Computed values

## hexagonal Ti$_3$Ru$_2$Sn$_3$ in P$\bar{6}$2m, No. 189
r2SCAN meta-GGA results
reflectance trough wavelength: 450 nm
reflectance at the dip: 54 %

## MnFe3Co10 in Pm
HSE06 hybrid DFT results
remark: doubtful: it includes the strain energy of another functional's geometry
formation energy: 0.05 eV/atom

## half-Heusler ThRhSb, T/K = 600
r²SCAN+rVV10 results
50% quantile of the κ$_L$-weighted phonon frequency distribution: 63 cm^-1
90% quantile of the κ$_L$-weighted phonon frequency distribution: 116 cm^-1

## tetragonal La$_2$RuIr$_3$Si$_4$ in P$\bar{4}$m2, No. 115
r2SCAN meta-GGA results
reflectivity (450 nm): 42 %
reflectivity (550 nm): 40 %
reflectivity (633 nm): 42 %
reflectivity (650 nm): 43 %